At the DFT (r2SCAN) level, a pair made of germanium substituting for aluminum and hafnium substituting for aluminum in sapphire (Al2O3) (remark: some electrons of Ge_Al–Hf_Al(-4) may be the host's own; Ge_Al–Hf_Al(-4) may not be converged; the host may rearrange around Ge_Al–Hf_Al(-4); some electrons of Ge_Al(-3) may be the host's own) shows a complex binding energy for Ge_Al^{-3} + Hf_Al^{-1} ⇌ (Ge_Al-Hf_Al)^{-4} (energy cost of separating the pair) of 1.43 eV. According to hybrid DFT (HSE06), Ti2GaP in R-3m has a lowest optical phonon frequency at Γ (imaginary shown as negative) of 163.0 1/cm. At the r2SCAN+U level, Li2CeYF8 in I-4 shows an energy difference from the first conduction band to the next with the same spin of 0.01 eV, an absolute energy difference between the majority- and minority-spin conduction band edges of 0.87 eV, a mh* (DOS) of 39 m₀ and a 300 K effective density of valence-band states NV of 6.2e+21 per cm³. At the DFT (r2SCAN) level, BiGaCrO6 in P4_2nm (evaluated at temperature T = 600 K) shows a 3rd-order/2nd-order force ratio in percent for thermal displacements with classical statistics of 20, a Γ_4ph as a percentage of Γ_total for heat-carrying phonons of 7 and a percentage contribution of tunneling to thermal conductivity of 18. According to DFT (r2SCAN), NdRh2Ge2 in I4/mmm has a Vzz(Rh) of -2.52 ×10²¹ V/m², an asymmetry parameter of the electric field gradient at Rh of 0.00, a Vzz(Ge) of 5.30 ×10²¹ V/m², an asymmetry parameter of the electric field gradient at Ge of 0.00, an absolute value of eQV_zz/h at the germanium nucleus of 25.1 MHz and a highest Ge NQR frequency of 4.19 MHz. According to hybrid DFT (HSE06), La2O(CN2)2(110) surface in C2/c (N termination above C, from the bulk band edges) has a surface IP of 6.45 eV. At the DFT (r2SCAN) level, TiTaGaC in P-6m2 shows an unscreened Drude plasma frequency ħω_p of 3.30 eV, a smallest principal value of unscreened ħω_p of 2.57 eV, an energy of the lowest plasmon mode of 20.17 eV, a solar absorptance αs (opaque) of 47 %, a fraction of daylight transmitted by a 10-nm-thick film of 27 % and a width of the hyperbolic region of 0.00 eV. At the PBEsol, at the ground state's structure level, SrCaSiO4 in P2_1/c (site: Sr) shows an estimated depth of the Ce³⁺ 5d level below the conduction band edge of 0.84 eV. At the r2SCAN+U level, CaCoP4O12 in C2/c (evaluated at temperature T = 300 K) shows a 3rd-order/2nd-order force ratio in percent for thermal displacements with classical statistics of 13. At the DFT (r2SCAN) level, KPrPdO3 in C2/m (evaluated at temperature T = 300 K) shows a lattice thermal conductivity of 4.3 W m⁻¹ K⁻¹, a monoisotopic lattice thermal conductivity of 4.3 W m⁻¹ K⁻¹, a lattice thermal conductivity at a grain size of 100 nm of 2.9 W m⁻¹ K⁻¹, a phonon thermal diffusivity of 1.9 mm²/s, a constant-volume heat capacity of 2.23 MJ/(m³ K) and a heat-capacity-weighted anharmonic linewidth-to-frequency ratio in percent of 3.8. According to DFT (r2SCAN), Mg5PdPb in P4/mmm has a Vzz(Pb) of -8.24 ×10²¹ V/m² and an asymmetry parameter of the electric field gradient at Pb of 0.00. According to DFT (r2SCAN), Mg4STe3 in Cm ((001) plane strained biaxially by +1%) has a volume per atom of 30.9 Å³ per atom. According to DFT (r2SCAN), AgAsO3(2-1-13) surface in R-3 has a specific surface energy of 0.55 J/m^2. At the hybrid DFT (HSE06) level, interstitial hydrogen in tetragonal PtS shows a trap level Et − Ev (+1/0) of 1.63 eV and a donor ionization energy (+1/0) of 0.02 eV. According to DFT (r2SCAN), MgGeP2 in I-42d (applied [100]–[001] shear of +1.5%) has a strain-induced change in total energy of 0.785 meV per atom and a τ of 0.760 GPa. According to MACE-MPA-0 (machine-learned potential), In4As2NP in Cm (+1% uniaxial strain along [001]) has a strain-induced change in total energy of 0.533 meV per atom and a stress along the uniaxial loading direction (positive for tension) of 0.699 GPa. According to rev-vdW-DF2, Mn3O4 in I41/amd has a K0 of 129 GPa. In the lab, it shows a bulk modulus of 137.4 GPa. According to hybrid DFT (HSE06), Sn5Si2C in P3m1 (at 2 GPa) (remark: without LO-TO splitting) has a highest optical phonon frequency at Γ of 718 1/cm. According to DFT (r2SCAN), CoNiSb4 in P2/m has an absolute value of eQV_zz/h at the nickel nucleus of 7.62 MHz and a highest Ni NQR frequency of 3.81 MHz. According to r2SCAN+rVV10, GaSeCl in Pnnm has a modulus of elasticity in shear of 13 GPa and a Young's modulus E of 34 GPa. According to DFT (PBEsol), MgCdSeS in P1 has a formation enthalpy of -0.91 eV per atom. At the r2SCAN+rVV10 with HSE06 band edges level, the orthorhombic perovskite barium titanate (100)/PZT 50/50 (110) [perovskite (100)] interface shows a VBO (BaTiO3 relative to Pb2ZrTiO6) of -0.69 eV. At the DFT (r2SCAN) level, the (100) surface of NbMn4P2 in P42/mnm (6.7 Å film) (remark: doubtful) shows a specific surface energy of 0.58 J/m^2. At the r2SCAN+rVV10 level, amorphous Si69Mg23B8 oxynitride with 5% N (remark: a learned potential made the glass) shows a dens. of 2.448 g/cm3, an elastic modulus of 74.541 GPa, an average coordination number of the cations of 4.050, an average bond length of 1.716 Å and a ΔEf of -2.815 eV per atom. At the r2SCAN shifted to the HSE06 gap level, NaMgAlH6 in P4_2nm shows a direct absorption onset at α = 1 μm⁻¹ of 4.57 eV, a calculated offset of the absorption onset above the band gap of 0.70 eV, a direct absorption onset at α = 10 μm⁻¹ of 5.27 eV, an optical absorption coefficient for vertical transitions at a wavelength of 589 nm of 0.00 per μm and a η_max of an ideal 0.5 μm thick solar cell (direct transitions only) of 0.0 %. According to hybrid DFT (HSE06), electrons in TlTbSe2 in R-3m has a peak τ-scaled power factor σS²/τ at 300 K of 28 ×10¹⁰ W/(m K² s), a peak τ-scaled power factor σS²/τ at 600 K of 68 ×10¹⁰ W/(m K² s) and a peak τ-scaled power factor σS²/τ at 900 K of 110 ×10¹⁰ W/(m K² s). At the r2SCAN+rVV10 level, RuBr4 in P2/m shows a ΔE to next VB (same spin) of 0.00 eV. According to r2SCAN+rVV10, K2ThSnS4 in P2/m has a ⟨V_Bader⟩(K) of 21.2 Å^3, a ⟨V_Bader⟩(Th) of 21.3 Å^3, a ⟨V_Bader⟩(Sn) of 23.2 Å^3 and a ⟨V_Bader⟩(S) of 33.5 Å^3. According to r2SCAN+rVV10, R3m BaTiO3(11-20) on Cc BiScO3(010) has a work of separation W_sep of 1.96 J/m^2 and a shortest interatomic distance across the interface of 1.94 Å. At the r2SCAN+rVV10 level, Sr2ScHfAs4 in P2/m shows a plasma frequency of 2.93 eV, a Fermi velocity vF (rms) of 5.17 ×10⁵ m/s, a figure of merit ρ0λ of 31.4 ×10⁻¹⁶ Ω m², a smallest principal plasma frequency of 2.24 eV, a maximum plasma energy ħω_p of 3.25 eV and a ρλ product along the best axis of 25.6 ×10⁻¹⁶ Ω m². At the DFT (r2SCAN) level, Nb4WMo3 in P4/mmm shows a Fermi-level density of states of 0.56 per eV per atom. According to DFT (r2SCAN), AgAuAl in P-6m2 has an unscreened Drude plasma frequency ħω_p of 6.95 eV, a smallest principal value of unscreened ħω_p of 5.80 eV, an energy of the lowest plasmon mode of 12.06 eV, a −ε′/ε″ (633 nm) of 0.38, a solar absorptance αs (opaque) of 28 % and a fraction of daylight transmitted by a 10-nm-thick film of 17 %.